- Bi2SSeTe (space group Pm): PET-OMat-S+D3(BJ) (machine-learned potential) unit cell volume 291.9 Å³, number of atoms in the cell 10
- NiAuIn4 (space group P4/mmm): r²SCAN unit cell volume (6 atoms) 128.6 Å³
- Y2Al3Si (space group Pmm2): r²SCAN volume of the conventional unit cell 126.3 Å³, number of atoms in the cell 6
- Li2Ba6Cd2S9 (space group P3m1): GGA-PBEsol conventional cell volume (Z = 1) 524.6 Å³
- HgInSSe (space group P-6m2): PBE+D3(BJ) cell volume (Z = 1) 109.0 Å³
- LiFeSn2O6 (space group C2/c): PET-OMat-S (machine-learned potential) (remark: not the ground state) unit cell volume 503.7 Å³, number of atoms in the cell 40, volume per atom 12.59 Å³
- HNiO2 (space group Cmcm): DFT-LDA volume of the conventional unit cell (Z = 4) 119.6 Å³
- LaPd3RhHg (space group R3m): r²SCAN volume of the unit cell (hexagonal axes, Z = 3) 333.7 Å³, volume per atom 18.54 Å³
- NaO (space group P-62m): GGA-PBEsol volume of the conventional unit cell 147.7 Å³, number of atoms in the cell 12
- H2As4O2S3 (space group P1): r2SCAN+D4 unit-cell volume (Z = 1) 211.1 Å³
- alpha-WSi2: r²SCAN volume of the conventional unit cell 80.52 Å³, number of formula units Z 2
- RuSn2 (space group I4/mcm): HISS unit cell volume 227.7 Å³, number of atoms in the cell 12
- InGa2BN4 (space group R3m): GFN1-xTB (tight binding) unit cell volume (hexagonal axes) 284.7 Å³, number of formula units Z 3
- Tl2CrTiCl6 (space group P1): r²SCAN unit cell volume (Z = 2) 524.4 Å³, volume per atom 26.22 Å³
- HfWO4 (space group P2/c): r²SCAN volume of the conventional unit cell 142.6 Å³, number of formula units Z 2
- ZnIn2S4 (space group P6_3mc): optB88-vdW conventional cell volume (14 atoms) 333.9 Å³
- Al4PAs3 (space group I-42m): MACE-MPA-0 (machine-learned potential) cell volume 362.6 Å³, number of atoms in the cell 16, volume per atom 22.66 Å³
- In3Al2As4P (space group R3m): MACE-MPA-0 (machine-learned potential) unit-cell volume (hexagonal axes) 790.1 Å³, number of formula units Z 3
- NiZrF6 (space group R-3): r2SCAN+U conventional cell volume (hexagonal axes) 345.4 Å³, number of atoms in the cell 24
- VCu2 (space group I4/mmm): PET-OMat-S (machine-learned potential) unit cell volume 73.91 Å³, number of formula units Z 2
- RhCo (space group P-6m2): MACE-MPA-0 (machine-learned potential) cell volume 25.78 Å³, number of atoms in the cell 2, volume per atom 12.89 Å³
- TmMn2Sn2 (space group I4/mmm): GGA-PBEsol volume of the conventional unit cell 199.8 Å³, number of formula units Z 2
- RbCoF4 (space group P-1): r2SCAN+U cell volume (Z = 2) 192.1 Å³
- alpha-quartz SiO2 (space group P3221): PBE+D3 unit cell volume (9 atoms) 115.2 Å³
- ZrPtGe (space group Pnma): HSEsol cell volume V (Z = 4) 199.4 Å³
- InH3 (space group Immm): r2SCAN+D3(BJ) unit cell volume 93.06 Å³, number of formula units Z 2, volume per atom 11.63 Å³
- SrTe (space group P6_3/mmc): r²SCAN unit cell volume 152.6 Å³, number of formula units Z 2
- L12 DyAl3: r²SCAN unit cell volume (4 atoms) 75.72 Å³, volume per atom 18.93 Å³
- RbPdH4 (space group P4/mmm): r2SCAN+rVV10 unit-cell volume 69.54 Å³, number of formula units Z 1, volume per atom 11.59 Å³
- Sc4BiTe2Se (space group I4/mmm): r²SCAN unit-cell volume 396.9 Å³, number of atoms in the cell 16
- Sr2PdO4 (space group Cmmm): SevenNet-l3i5 (machine-learned potential) unit cell volume 242.4 Å³, number of atoms in the cell 14
- B2 ScAg (space group Pm-3m): PET-OMat-S (machine-learned potential) cell volume (Z = 1) 40.61 Å³, volume per atom 20.30 Å³